Calculated properties

We ran DFT (PBEsol) on Nb-site Ta in NbPtSi (#62) (substituted fraction x = 1/8) and found that its substitution energy is 0.29 eV.